When cubic AcMg (Pm-3m) is calculated with linear response in PBEsol, with spin-orbit coupling, the electron-phonon coupling λ, with spin-orbit coupling is 0.54.